Computed values

According to GGA-PBEsol, CdSiTeO6 in P312 has a mean electron effective mass of 0.30 electron masses.
According to r²SCAN, LaMgAuP2 in P3m1 has a bulk over shear modulus of 1.89, a longitudinal sound speed of 4.55 km/s, a transverse sound speed of 2.54 km/s, a mean sound speed of 2.83 km/s, a Debye temperature of 301 K and a minimum lattice thermal conductivity of 0.69 W/(m K).
According to r²SCAN, Rb4RuO4 in C2/m has a quadrupole coupling size (O) of 1.31 MHz and a highest NQR line (O) of 0.392 MHz.
According to r2SCAN+rVV10, glassy (SiO2)0.742(CaO)0.165(P2O5)0.031(TiO2)0.062 (remark: a learned potential made the glass) has a density of 2.50 g/cm³.
According to r2SCAN+D3(BJ), 2H-WSe2 in P6_3/mmc (uniaxial strain ε = -1% along [11-20]) has a mean transverse strain of 0.186 %.
According to r2SCAN+U, SrEuAuBi in F-43m has a mean spins with what they induce (Eu) of 6.98 μB.
At the r2SCAN+rVV10 level, C6H16Cu2N2O12 in P-1 shows a distance to the next valence band of its spin of 0.01 eV.
At the r²SCAN level, CaSb2O4 in P42/mbc shows a density of 4.41 g/cm³ and a cohesive energy of 4.62 eV/atom.
At the r²SCAN level, FeCoNi3 in Cmcm shows a magnetisation of 1.49 T and a spin polarisation at Fermi level of -56 %.
At the DFT-LDA level, MnFe3Co3Pt in P4mm (remark: not the ground state; doubtful) shows a formation energy of -0.03 eV per atom.
At the HSE level, a C–F defect pair (C_N–F_i) in GaN (remark: C_N–F_i can rearrange into a lower defect) shows a transition level above valence band (0/-2) of 1.97 eV and a transition level below conduction band (0/-2) of 1.23 eV.
According to r2SCAN+rVV10, La7C3I10 in P-1 has a volume of 34.9 Å³ per atom.
According to r²SCAN, Ce2UOs3 in R-3m has an interband ε2 (0.5 eV) of 69, an interband ε2 (0.75 eV) of 61, an interband ε2 (1 eV) of 53, an interband ε2 (1.25 eV) of 41, an interband ε2 (1.5 eV) of 34 and an interband ε2 (2 eV) of 29.
At the r²SCAN level, FrAmF6 in R-3 shows a site moments (Am) of 3.81 μB and a site moments (F) of -0.06 μB.
According to r²SCAN, HfPdCuIn in F-43m has a shear modulus of 43.2 GPa, a Young's modulus of 118 GPa, a Poisson ratio of 0.37, a density of 11.4 g/cm³, a hydrostatic bulk modulus of 148 GPa and a universal anisotropy index of 3.4.
According to r2SCAN+U, Ba2CeSbO6 in C2/m has a quadrupole coupling size (Sb) of 2.84 MHz and a highest NQR line (Sb) of 0.753 MHz.